ScMg14Zr (P4/mmm) | r2SCAN | principal component of the electric field gradient at the scandium site -0.36 ×10²¹ V/m² | EFG asymmetry parameter η at the Sc site 0.00 | magnitude of the Sc quadrupole coupling constant 1.92 MHz | frequency of the uppermost Sc NQR line 0.411 MHz
V<sub>2</sub>W<sub>6</sub>Mo intermetallic (P-3m1) | r2SCAN | principal component of the electric field gradient at the vanadium site -0.56 ×10²¹ V/m² | EFG asymmetry parameter η at the V site 0.00 | magnitude of the V quadrupole coupling constant 0.707 MHz | frequency of the uppermost V NQR line 0.152 MHz
Gd3SiI3 (I4132) | r²SCAN+rVV10 | principal component of the electric field gradient at the iodine site 9.75 ×10²¹ V/m² | EFG asymmetry parameter η at the I site 0.29 | magnitude of the I quadrupole coupling constant 162 MHz | frequency of the uppermost I NQR line 47.9 MHz
GePdSe (Pca2<sub>1</sub>) | r2SCAN | principal component of the electric field gradient at the germanium site 8.00 ×10²¹ V/m² | EFG asymmetry parameter η at the Ge site 0.22 | magnitude of the Ge quadrupole coupling constant 37.9 MHz | frequency of the uppermost Ge NQR line 6.29 MHz | principal component of the electric field gradient at the selenium site 4.26 ×10²¹ V/m²
AgAsO<sub>8</sub>V<sub>2</sub> (P-3m1) | r2SCAN | principal component of the electric field gradient at the silver site -6.70 ×10²¹ V/m² | EFG asymmetry parameter η at the Ag site 0.00 | principal component of the electric field gradient at the vanadium site -2.92 ×10²¹ V/m² | EFG asymmetry parameter η at the V site 0.00 | magnitude of the V quadrupole coupling constant 3.68 MHz | frequency of the uppermost V NQR line 0.788 MHz
Ra<sub>2</sub>TcF<sub>8</sub> (radium technetium fluoride) (C2/m) | r2SCAN | principal component of the electric field gradient at the radium site 31.7 ×10²¹ V/m² | EFG asymmetry parameter η at the Ra site 0.15 | principal component of the electric field gradient at the technetium site -6.56 ×10²¹ V/m² | EFG asymmetry parameter η at the Tc site 0.29 | magnitude of the Tc quadrupole coupling constant 20.5 MHz | frequency of the uppermost Tc NQR line 3.39 MHz
PrPdSb (praseodymium palladium antimonide) (P6<sub>3</sub>/mmc) | r2SCAN | principal component of the electric field gradient at the palladium site 11.6 ×10²¹ V/m² | EFG asymmetry parameter η at the Pd site 0.00 | magnitude of the Pd quadrupole coupling constant 185 MHz | frequency of the uppermost Pd NQR line 55.6 MHz | principal component of the electric field gradient at the antimony site -7.88 ×10²¹ V/m² | EFG asymmetry parameter η at the Sb site 0.00
Tl<sub>2</sub>Ni(H<sub>2</sub>P<sub>2</sub>O<sub>7</sub>)<sub>2</sub>·2H<sub>2</sub>O (P-1) | r²SCAN+U+rVV10 | principal component of the electric field gradient at the thallium site -6.38 ×10²¹ V/m² | EFG asymmetry parameter η at the Tl site 0.07 | principal component of the electric field gradient at the nickel site -1.56 ×10²¹ V/m² | EFG asymmetry parameter η at the Ni site 0.47 | magnitude of the Ni quadrupole coupling constant 6.12 MHz | frequency of the uppermost Ni NQR line 3.17 MHz
Mg<sub>2</sub>Co<sub>3</sub>Ga intermetallic (P6<sub>3</sub>/mmc) | r2SCAN | principal component of the electric field gradient at the magnesium site -0.73 ×10²¹ V/m² | EFG asymmetry parameter η at the Mg site 0.00 | magnitude of the Mg quadrupole coupling constant 3.53 MHz | frequency of the uppermost Mg NQR line 1.06 MHz | principal component of the electric field gradient at the cobalt site -0.23 ×10²¹ V/m² | EFG asymmetry parameter η at the Co site 0.36
LaMnO4 (I41/amd) | r²SCAN+U | principal component of the electric field gradient at the lanthanum site -4.15 ×10²¹ V/m² | EFG asymmetry parameter η at the La site 0.00 | magnitude of the La quadrupole coupling constant 20.7 MHz | frequency of the uppermost La NQR line 4.43 MHz | principal component of the electric field gradient at the manganese site -4.51 ×10²¹ V/m² | EFG asymmetry parameter η at the Mn site 0.00
C<sub>3</sub>H<sub>6</sub>ClN<sub>3</sub> (P2<sub>1</sub>/c) | r²SCAN+rVV10 | principal component of the electric field gradient at the chlorine site 2.86 ×10²¹ V/m² | EFG asymmetry parameter η at the Cl site 0.58 | magnitude of the Cl quadrupole coupling constant 5.65 MHz | frequency of the uppermost Cl NQR line 2.98 MHz
AcMg<sub>3</sub>Sb<sub>3</sub> (actinium magnesium antimonide) (R-3) | r²SCAN+rVV10 | principal component of the electric field gradient at the antimony site -4.01 ×10²¹ V/m² | EFG asymmetry parameter η at the Sb site 0.97 | magnitude of the Sb quadrupole coupling constant 52.6 MHz | frequency of the uppermost Sb NQR line 14.0 MHz
YIrZn<sub>2</sub> intermetallic (Pnma) | r2SCAN | principal component of the electric field gradient at the yttrium site -8.18 ×10²¹ V/m² | EFG asymmetry parameter η at the Y site 0.55 | principal component of the electric field gradient at the zinc site 9.56 ×10²¹ V/m² | EFG asymmetry parameter η at the Zn site 0.61 | magnitude of the Zn quadrupole coupling constant 28.2 MHz | frequency of the uppermost Zn NQR line 7.96 MHz
Ba2GaWO6 (#166) | r²SCAN+U | principal component of the electric field gradient at the gallium site 0.74 ×10²¹ V/m² | EFG asymmetry parameter η at the Ga site 0.00 | magnitude of the Ga quadrupole coupling constant 3.06 MHz | frequency of the uppermost Ga NQR line 1.53 MHz
Fe<sub>2</sub>Ge<sub>2</sub>Mn<sub>2</sub>TaV (P-4m2) | r2SCAN | principal component of the electric field gradient at the iron site 3.73 ×10²¹ V/m² | EFG asymmetry parameter η at the Fe site 0.44
HfRh<sub>3</sub>Ga<sub>2</sub> intermetallic (P-3m1) | r2SCAN | principal component of the electric field gradient at the hafnium site -2.40 ×10²¹ V/m² | EFG asymmetry parameter η at the Hf site 0.00 | magnitude of the Hf quadrupole coupling constant 196 MHz | frequency of the uppermost Hf NQR line 41.9 MHz
LaNiIrSn<sub>2</sub> intermetallic (P4/nmm) | r2SCAN | principal component of the electric field gradient at the lanthanum site 0.14 ×10²¹ V/m² | EFG asymmetry parameter η at the La site 0.00 | magnitude of the La quadrupole coupling constant 0.719 MHz | frequency of the uppermost La NQR line 0.154 MHz | principal component of the electric field gradient at the nickel site -1.74 ×10²¹ V/m² | EFG asymmetry parameter η at the Ni site 0.00
YZrIr intermetallic (P-62m) | r2SCAN | principal component of the electric field gradient at the yttrium site 3.19 ×10²¹ V/m² | EFG asymmetry parameter η at the Y site 0.26 | principal component of the electric field gradient at the zirconium site -2.52 ×10²¹ V/m² | EFG asymmetry parameter η at the Zr site 0.89 | magnitude of the Zr quadrupole coupling constant 10.7 MHz | frequency of the uppermost Zr NQR line 2.89 MHz
C<sub>17</sub>H<sub>13</sub>AgClN<sub>3</sub>S (P-1) | r²SCAN+rVV10 | principal component of the electric field gradient at the silver site -24.2 ×10²¹ V/m² | EFG asymmetry parameter η at the Ag site 0.47 | principal component of the electric field gradient at the sulfur site 17.1 ×10²¹ V/m² | EFG asymmetry parameter η at the S site 0.90 | magnitude of the S quadrupole coupling constant 28.7 MHz | frequency of the uppermost S NQR line 16.2 MHz
La<sub>2</sub>RhIrGe<sub>2</sub> (lanthanum rhodium iridium germanide) (Pmc2<sub>1</sub>) | r2SCAN | principal component of the electric field gradient at the rhodium site 11.4 ×10²¹ V/m² | EFG asymmetry parameter η at the Rh site 0.07
Ca<sub>4</sub>Bi<sub>2</sub>Sb (calcium bismuth antimonide) (I-42d) | r²SCAN+rVV10 | principal component of the electric field gradient at the calcium site -0.61 ×10²¹ V/m² | EFG asymmetry parameter η at the Ca site 0.51 | magnitude of the Ca quadrupole coupling constant 0.598 MHz | frequency of the uppermost Ca NQR line 0.125 MHz | principal component of the electric field gradient at the bismuth site -16.8 ×10²¹ V/m² | EFG asymmetry parameter η at the Bi site 0.38
Hf<sub>10</sub>VSnSb<sub>4</sub> (hafnium vanadium tin antimonide) (I422) | r2SCAN | principal component of the electric field gradient at the antimony site 14.0 ×10²¹ V/m² | EFG asymmetry parameter η at the Sb site 0.66 | magnitude of the Sb quadrupole coupling constant 184 MHz | frequency of the uppermost Sb NQR line 51.4 MHz
TiS<sub>2</sub> (titanium sulfide) (R-3m) | r²SCAN+rVV10 | principal component of the electric field gradient at the titanium site -1.72 ×10²¹ V/m² | EFG asymmetry parameter η at the Ti site 0.00 | magnitude of the Ti quadrupole coupling constant 10.3 MHz | frequency of the uppermost Ti NQR line 2.21 MHz
SrRh<sub>4</sub>Sn<sub>2</sub> intermetallic (P4<sub>2</sub>/mnm) | r2SCAN | principal component of the electric field gradient at the strontium site -2.65 ×10²¹ V/m² | EFG asymmetry parameter η at the Sr site 0.37 | magnitude of the Sr quadrupole coupling constant 19.5 MHz | frequency of the uppermost Sr NQR line 3.22 MHz | principal component of the electric field gradient at the rhodium site -2.55 ×10²¹ V/m² | EFG asymmetry parameter η at the Rh site 0.47
K<sub>2</sub>ZrSi<sub>3</sub>O<sub>9</sub>·H<sub>2</sub>O (P2<sub>1</sub>2<sub>1</sub>2<sub>1</sub>) | r2SCAN | principal component of the electric field gradient at the zirconium site -2.15 ×10²¹ V/m² | EFG asymmetry parameter η at the Zr site 0.66 | magnitude of the Zr quadrupole coupling constant 9.16 MHz | frequency of the uppermost Zr NQR line 2.57 MHz
Ba<sub>3</sub>Al<sub>2</sub>F<sub>12</sub> (barium aluminum fluoride) (Pnnm) | r2SCAN | principal component of the electric field gradient at the aluminum site -0.92 ×10²¹ V/m² | EFG asymmetry parameter η at the Al site 0.31 | magnitude of the Al quadrupole coupling constant 3.25 MHz | frequency of the uppermost Al NQR line 0.957 MHz
Sr<sub>2</sub>PdPtN<sub>2</sub> (strontium palladium platinum nitride) (Pmmm) | r2SCAN | principal component of the electric field gradient at the strontium site -4.02 ×10²¹ V/m² | EFG asymmetry parameter η at the Sr site 0.55 | magnitude of the Sr quadrupole coupling constant 29.6 MHz | frequency of the uppermost Sr NQR line 4.82 MHz
Fe6RhSi (P4/mmm) | r2SCAN | principal component of the electric field gradient at the rhodium site -0.38 ×10²¹ V/m² | EFG asymmetry parameter η at the Rh site 0.00 | principal component of the electric field gradient at the silicon site 0.20 ×10²¹ V/m² | EFG asymmetry parameter η at the Si site 0.00
PdCu2Au (P4/mmm) | r2SCAN | principal component of the electric field gradient at the palladium site 2.41 ×10²¹ V/m² | EFG asymmetry parameter η at the Pd site 0.00 | magnitude of the Pd quadrupole coupling constant 38.4 MHz | frequency of the uppermost Pd NQR line 11.5 MHz | principal component of the electric field gradient at the copper site 1.16 ×10²¹ V/m² | EFG asymmetry parameter η at the Cu site 0.88
Sc<sub>4</sub>AgInGa<sub>2</sub> intermetallic (R-3m) | r2SCAN | principal component of the electric field gradient at the silver site 0.97 ×10²¹ V/m² | EFG asymmetry parameter η at the Ag site 0.00 | principal component of the electric field gradient at the indium site -0.78 ×10²¹ V/m² | EFG asymmetry parameter η at the In site 0.00 | magnitude of the In quadrupole coupling constant 14.5 MHz | frequency of the uppermost In NQR line 2.42 MHz
LaCuZn intermetallic (C2/m) | r2SCAN | principal component of the electric field gradient at the lanthanum site -4.78 ×10²¹ V/m² | EFG asymmetry parameter η at the La site 0.65 | magnitude of the La quadrupole coupling constant 23.8 MHz | frequency of the uppermost La NQR line 4.88 MHz | principal component of the electric field gradient at the copper site 7.34 ×10²¹ V/m² | EFG asymmetry parameter η at the Cu site 0.21
La<sub>2</sub>Rh<sub>4</sub>InSn<sub>3</sub> intermetallic (P-4m2) | r2SCAN | principal component of the electric field gradient at the lanthanum site 4.88 ×10²¹ V/m² | EFG asymmetry parameter η at the La site 0.04 | magnitude of the La quadrupole coupling constant 24.3 MHz | frequency of the uppermost La NQR line 5.21 MHz | principal component of the electric field gradient at the indium site -3.04 ×10²¹ V/m² | EFG asymmetry parameter η at the In site 0.00